First-principles data

triclinic FrP15 [P-1]
functional: r2SCAN+rVV10
distance to the convex hull: 0.0 meV per atom
theoretical density: 2.83 g/cm^3
ΔHf (incl. SOC): -0.122 eV atom⁻¹